{"compound": "Fe3LaSr2O9", "space_group": "P-3m1", "method": "r²SCAN+U", "density [g/cm³]": 5.96, "energy above competing phases [meV/atom]": 2}
{"compound": "LiAuO2", "space_group": "C2/m", "method": "PBEsol", "density [g/cm³]": 8.75}
{"compound": "wolframite-type MgWO4", "space_group": "P2/c", "method": "r²SCAN", "density [g/cm³]": 6.89, "energy above competing phases [meV/atom]": -116, "cohesive energy [eV/atom]": 6.16, "lab value": "density = 6.89 g/cm³"}
{"compound": "Co3Ta2MgSb3", "space_group": "P3m1", "method": "PBE", "density [g/cm³]": 9.58, "energy above competing phases [meV/atom]": -56, "cohesive energy [eV/atom]": 4.86, "states at Fermi level [per eV per atom]": 0.27}
{"compound": "Ca3PbTe4", "space_group": "Pm-3m", "method": "PBEsol", "density [g/cm³]": 5.426, "mean distance to the nearest neighbour [Å]": 3.176, "lattice constant a [Å]": 6.353, "mean distance from Ca to its 6 nearest neighbours [Å]": 3.176, "mean distance from Pb to its 6 nearest neighbours [Å]": 3.176}
{"compound": "BiAgBa", "space_group": "P6_3/mmc", "method": "r²SCAN", "density [g/cm³]": 7.50, "energy above competing phases [meV/atom]": -69, "cohesive energy [eV/atom]": 3.19, "states at Fermi level [per eV per atom]": 0.00}
{"compound": "PbTh", "space_group": "P4/mmm", "method": "r²SCAN", "density [g/cm³]": 12.03, "energy above competing phases [meV/atom]": 64, "cohesive energy [eV/atom]": 4.80, "states at Fermi level [per eV per atom]": 0.54, "lab value": "PbTh (tetragonal, related to α-ThSi2, I41/amd): density = 12.51 g/cm³ (X-ray density, X-ray powder diffraction)"}
{"compound": "ThRaTe4", "space_group": "P2_1", "method": "r²SCAN+rVV10", "density [g/cm³]": 7.70, "energy above competing phases [meV/atom]": -13, "cohesive energy [eV/atom]": 4.45}